Calculated properties

[r2SCAN] BiOF (R-3m): c33 = 101.2 GPa, c44 = 31.58 GPa, polycrystalline Poisson's ratio ν (Hill average) = 0.302, longitudinal wave velocity of the polycrystalline aggregate = 3.823 km s⁻¹, polycrystalline transverse sound velocity = 2.034 km s⁻¹, elastic-constant Debye temperature TD = 271.6 K
[r2SCANh] SmAlO3 (Pnma): c33 = 418 GPa, c44 = 155 GPa, c66 = 155 GPa
[HSE06] La2ScPd4Sb3 (P-4m2): c33 = 131.8 GPa, c44 = 11.03 GPa, polycrystalline Poisson's ratio ν (Hill average) = 0.389
[optB86b-vdW] CaSnO3 (Pnma): c33 = 241 GPa, c44 = 71.3 GPa, c66 = 90.7 GPa